Within r²SCAN+rVV10 with HSE06 band edges, Ta2Se(001) [P4/nmm] on top of SrS(100) [Fm-3m] (remark: this method failed a lab check: a barrier's change between two metals on one substrate) is found to have an electron barrier of 1.81 eV and a hole barrier of 1.61 eV.
Within DFT (PBEsol), the (111) surface of SrAg2Bi2 (P4/nmm) is found to have a surface energy of 0.55 J/m².
MoSSe on WTe2 was studied in r²SCAN+rVV10 with HSE06 band edges (remark: this method failed a lab check: barrier for holes), where its hole barrier from the lower sheet into the upper equals 0.852 eV.
Cu2LuO4 (No. 15) (T/K = 600) was studied in r2SCAN meta-GGA, where its frequency below which heat is carried in 100 nm grains (50%) equals 74 cm-1 and its frequency below which heat is carried in 100 nm grains (90%) equals 263 cm-1.
Within HSE06 + SOC, electrons as charge carriers in RbVO2(SeO4)·3H2O (No. 4) is found to have a Seebeck coefficient at 900 K (doping 1e+18 per cm³) of -797 μV/K, a Seebeck coefficient at 900 K (doping 1e+19 per cm³) of -598 μV/K, a Seebeck coefficient at 900 K (doping 1e+20 per cm³) of -399 μV/K and a Seebeck coefficient at 900 K (doping 1e+21 per cm³) of -195 μV/K.
Within r²SCAN+rVV10, AuZn(111) [Pm-3m] on Cu(111) [Fm-3m] is found to have a work of separation of 2.68 J/m², a shortest distance across of 2.43 Å and a contact potential of -0.504 eV.
Within r²SCAN+rVV10 with HSE06 band edges, Pnma SrZrO3(010) on Fd-3m Ge(110), fit 4 is found to have a valence offset (film less substrate) of -3.79 eV and a conduction offset (film less substrate) of 0.845 eV.
O6PtSr3 (No. 148) (T/K = 300) was studied in r2SCAN meta-GGA, where its lattice thermal conductivity (a) equals 5.6 W/(m K), its lattice thermal conductivity (b) equals 5.6 W/(m K) and its lattice thermal conductivity (c) equals 4.0 W/(m K).